Computed values

Within GGA-PBEsol, hexagonal Mn2InSb in P-6m2 is found to have a volume of the conventional unit cell (12 atoms) of 216.1 Å³. rhombohedral KBa2InI6 in R3 was studied in r2SCAN+rVV10, where its volume of the conventional unit cell (hexagonal axes) equals 1509 Å³ and its number of formula units Z equals 3. Within MACE-MPA-0 (machine-learned potential), cubic NbPtCuAl in F-43m is found to have a unit cell volume (16 atoms) of 243.5 Å³. monoclinic Ga7P4As2Sb in Cm was studied in GGA-PBEsol, where its volume of the conventional unit cell (Z = 2) equals 612.1 Å³ and its volume per atom equals 21.86 Å³. Within DFT-LDA, tetragonal Cs2KRbCa4Sb4 in I4mm is found to have a cell volume V of 925.7 Å³, a number of formula units Z of 2 and a volume per atom of 38.57 Å³. NiCdSn2 in P-3m1 was studied in PET-OMat-S (machine-learned potential), where its unit cell volume equals 87.78 Å³ and its number of formula units Z equals 1. Within r2SCANh, KNaCaSn in P4/nmm is found to have a unit cell volume (8 atoms) of 250.6 Å³. hexagonal Zr3Nb2Sn3B in P63/mcm was studied in r²SCAN, where its unit cell volume equals 344.5 Å³, its number of formula units Z equals 2 and its volume per atom equals 19.14 Å³.